Calculated properties

formula, space group, system, functional, mean outward shift of the defect site's first shell of neighbours [Å], largest shift of a host atom [Å]
Ta2Sn3SSe9, P3m1, "neutral Se vacancy (site 2 of 9), 45-atom cell", r²SCAN+D3(BJ), 0.407, 0.446
ordered CdS0.125Se0.875, No. 156, "V_Se[0] center (site 1 of 7), periodic cell with 48 atoms", r²SCAN, -0.495, 0.823
HfTi3CN3, No. 38, "V_C[0] center, periodic cell with 32 atoms", r²SCAN, 0.090, 0.160
AlYSi2, No. 164, "V_Si[0] center (4-fold site), periodic cell with 32 atoms", r²SCAN, -0.281, 0.376
In3AuCo, No. 156, "V_Co[0] center, periodic cell with 30 atoms", r²SCAN, 0.004, 0.086
AgH2SO5, No. 2, "V_Ag[0] center (site 1 of 2), periodic cell with 36 atoms", r²SCAN, 0.069, 1.111
In2Au3Sb, No. 12, "Sb_Au[0] center (site 2 of 2), periodic cell with 36 atoms", r²SCAN, 0.112, 0.205
RhSi2, No. 64, "V_Si[0] center (4-fold site), periodic cell with 48 atoms", r²SCAN, -0.077, 0.166
anti-ReO3-type Na3N, -, "V_Na[0] center, periodic cell with 32 atoms", r²SCAN, 0.115, 0.151
Pt3CaP, No. 12, "V_Ca[0] center, periodic cell with 30 atoms", r²SCAN, -0.029, 0.151